{"compound": "Mo2P3", "space_group": "P-6m2", "method": "r2SCAN meta-GGA", "mean ε2 over 800–2500 nm (interband only, no Drude term)": 9.1}
{"compound": "LaScAl6", "space_group": "P-6m2", "method": "r2SCAN meta-GGA", "mean ε2 over 800–2500 nm (interband only, no Drude term)": 39}
{"compound": "CaVNiP2", "space_group": "I-4m2", "method": "r2SCAN meta-GGA", "mean ε2 over 800–2500 nm (interband only, no Drude term)": 17}
{"compound": "Ta2Ge", "space_group": "Pnma", "method": "r2SCAN meta-GGA", "mean ε2 over 800–2500 nm (interband only, no Drude term)": 40}
{"compound": "BaCoAl4", "space_group": "Pmma", "method": "r2SCAN meta-GGA", "mean ε2 over 800–2500 nm (interband only, no Drude term)": 24}
{"compound": "La2Ni3Sb4", "space_group": "P-4m2", "method": "r2SCAN meta-GGA", "mean ε2 over 800–2500 nm (interband only, no Drude term)": 26}
{"compound": "Sr2La4Sb3O2", "space_group": "I4/mmm", "method": "r²SCAN+rVV10", "mean ε2 over 800–2500 nm (interband only, no Drude term)": 11}
{"compound": "MgRuBi", "space_group": "I4/mmm", "method": "r2SCAN meta-GGA", "mean ε2 over 800–2500 nm (interband only, no Drude term)": 11}
{"compound": "TiV3Mo4", "space_group": "P4/mmm", "method": "r2SCAN meta-GGA", "mean ε2 over 800–2500 nm (interband only, no Drude term)": 33}
{"compound": "cubic perovskite SrNbO3", "space_group": "Pm-3m", "method": "r2SCAN meta-GGA", "mean ε2 over 800–2500 nm (interband only, no Drude term)": 0.22}
{"compound": "ZrAu4In", "space_group": "Cmmm", "method": "r2SCAN meta-GGA", "mean ε2 over 800–2500 nm (interband only, no Drude term)": 28}
{"compound": "RhIr2", "space_group": "Immm", "method": "r2SCAN meta-GGA", "mean ε2 over 800–2500 nm (interband only, no Drude term)": 74}